Computed values

[r²SCAN] TiVCrMn (space group F-43m): atomic volume = 12.6 Å³ per atom
[r2SCAN+rVV10 with HSE06 band edges] Rb2TeCl6 (100) [Fm-3m]/HfZrO4 (001) [P2_1] [ferroelectric hafnia (100)] junction: barrier height for holes going from Rb2TeCl6 to HfZrO4 = 0.840 eV, barrier height for electrons going from HfZrO4 to Rb2TeCl6 = -1.80 eV
[PBEsol + spin-orbit coupling] Sb2Te (space group Cmcm): plasma frequency = 7.4 eV, ⟨v_F²⟩^(1/2) = 1.05 ×10⁶ m/s, spin-summed density of states at the Fermi energy = 0.56 per eV per atom, electron-phonon interaction constant λel-ph = 0.87, electron–phonon transport coupling constant λtr = 0.99, phonon energy at which the cumulative transport electron-phonon coupling reaches half its total = 10 meV
[PET-OMat-S (machine-learned potential)] ordered Mg0.75Cd0.25O (space group Cmmm), pressure: 10 GPa: average κL at 300 K = 11.11 W/m-K, isotropic average of the lattice thermal conductivity tensor at 300 K in the absence of isotopic disorder = 11.52 W/m-K
[r2SCAN+U] NaNi2O4 (space group P2_1/m): formation enthalpy = -1.15 eV per atom
[r²SCAN] EuRu2Ge2 (space group I4/mmm), (101) face, outermost layer Ru, subsurface Ge: work function φ = 4.44 eV
[r²SCAN] BABF (BaAl(BO3)F2) (space group P-62c): Frohlich constant for electrons = 3.17, polaron binding energy E_pol (electron) = 164 meV, electron polaron effective mass = 0.90 m₀, Fröhlich electron-phonon coupling parameter for holes = 13.0, mean energy of the longitudinal polar phonons = 49 meV
[r²SCAN] Sr2AlS8O28 (space group P2_1/c): atomic volume = 14.4 Å³ per atom